First-principles data

r²SCAN run on orthorhombic F8Mg2SnZn in Cmmm, orthorhombic finished: quadrupole coupling size (Zn) = 6.73 MHz, highest NQR line (Zn) = 1.82 MHz, field gradient Vzz (Sn) = 4.60 ×10²¹ V/m², field gradient's asymmetry (Sn) = 0.20
r2SCAN+rVV10 run on monoclinic BaCl3In in P2_1/m, monoclinic finished: quadrupole coupling size (In) = 47.9 MHz, highest NQR line (In) = 7.75 MHz
r²SCAN run on tetragonal NbPt6Zn in P4/mmm, tetragonal finished: quadrupole coupling size (Zn) = 2.84 MHz, highest NQR line (Zn) = 0.853 MHz
r²SCAN run on tetragonal AlInMgO4 in P4_122, tetragonal finished: quadrupole coupling size (In) = 53.2 MHz, highest NQR line (In) = 8.86 MHz, field gradient Vzz (Al) = 0.55 ×10²¹ V/m², field gradient's asymmetry (Al) = 0.92, quadrupole coupling size (Al) = 1.96 MHz, highest NQR line (Al) = 0.526 MHz
r²SCAN run on LiSr2Co2N3 in C2/c finished: quadrupole coupling size (Sr) = 38.5 MHz, highest NQR line (Sr) = 6.20 MHz, field gradient Vzz (Co) = -5.61 ×10²¹ V/m², field gradient's asymmetry (Co) = 0.91, quadrupole coupling size (Co) = 57.0 MHz, highest NQR line (Co) = 11.1 MHz
r2SCAN+rVV10 run on KHg(CN)2Cl·H2O in Pnma finished: quadrupole coupling size (O) = 9.19 MHz, highest NQR line (O) = 2.51 MHz, field gradient Vzz (Cl) = -3.45 ×10²¹ V/m², field gradient's asymmetry (Cl) = 0.59, quadrupole coupling size (Cl) = 6.81 MHz, highest NQR line (Cl) = 3.60 MHz
r2SCAN+rVV10 run on trigonal CdCl6LaRb in P-31c, trigonal finished: quadrupole coupling size (Cl) = 10.1 MHz, highest NQR line (Cl) = 5.51 MHz
r²SCAN run on Ta6MoCr in I4/mmm finished: quadrupole coupling size (Cr) = 3.95 MHz, highest NQR line (Cr) = 1.98 MHz